Mg2AgAlSe4 (I-42m) by DFT-PBEsol -> cell volume (16 atoms) 401.6 Å³
tetragonal BiSr2LiO (P4/mmm, #123) by PBEsol+D3(BJ) -> cell volume 111.9 Å³, number of atoms in the cell 5
tetragonal Ga2Hf2La (I4/mmm, #139) by DFT-r2SCAN -> cell volume 233.0 Å³, number of formula units Z 2
hexagonal SnPbCu2La2 (P-6m2, #187) by r²SCAN+D3(BJ) -> cell volume 150.0 Å³, number of atoms in the cell 6
triclinic HfMg4Ge3O12 (P-1, #2) by DFT-PBEsol -> cell volume 195.5 Å³, number of atoms in the cell 20
trigonal Al4NiSc2Si3 (P-3m1, #164) by DFT-r2SCAN -> cell volume 178.5 Å³, number of formula units Z 1
tetragonal Ir2TaZrLa (I-4m2, #119) by DFT-r2SCAN -> cell volume 219.2 Å³, number of formula units Z 2
Sn3N4 (P31c) by DFT-PBE -> cell volume (Z = 4) 487.4 Å³, volume per atom 17.41 Å³
trigonal Cr3ScAs3 (P3m1, #156) by r²SCAN+rVV10 -> cell volume (Z = 11) 1314 Å³
Ba4Rh2Ag5 (P2/m) by DFT-r2SCAN -> cell volume (Z = 1) 306.9 Å³
orthorhombic AlCu3 (Pmmn, #59) by DFT-r2SCAN -> cell volume 96.36 Å³, number of atoms in the cell 8, volume per atom 12.05 Å³
hexagonal MoN (P63/mmc, #194) by DFT-r2SCAN -> cell volume (Z = 4) 79.89 Å³
NaGa2Al2 (I4/mmm) by DFT-r2SCAN -> cell volume 194.4 Å³, number of formula units Z 2
cubic SnCa6O8 (Fm-3m, #225) by DFT-r2SCAN -> cell volume (Z = 4) 861.6 Å³
orthorhombic GaInAuTi (Pmmm, #47) by PET-MAD-S 1.6 (machine-learned potential) -> cell volume 70.38 Å³, number of formula units Z 1
monoclinic MnTe (Cm, #8) by DFT-r2SCAN -> cell volume (Z = 4) 230.4 Å³
rhombohedral MoWCrC2 (R3m, #160) by DFT-PBE -> cell volume (hexagonal axes, Z = 3) 164.8 Å³
trigonal Cu2ScCaGe2 (P-3m1, #164) by r²SCAN-L -> cell volume 109.1 Å³, number of formula units Z 1, volume per atom 18.19 Å³
triclinic Cu3K2Ge5O14 (P-1, #2) by r²SCAN+U+rVV10 -> cell volume (Z = 1) 318.2 Å³
monoclinic MoNaRbO4 (Cc, #9) by r²SCANh -> cell volume 572.0 Å³, number of formula units Z 4
trigonal Hf4As3P (P-3m1, #164) by DFT-r2SCAN -> cell volume 153.8 Å³, number of formula units Z 1
Fe2GeO4 (Fd-3m) by AM05 -> cell volume (56 atoms) 580.7 Å³
Co2Pd3Mn4 (C2/m) by PET-OMat-S (machine-learned potential) -> cell volume (Z = 2) 246.3 Å³
monoclinic Re2NbTi (C2/m, #12) by DFT-PBEsol -> cell volume 122.2 Å³, number of formula units Z 2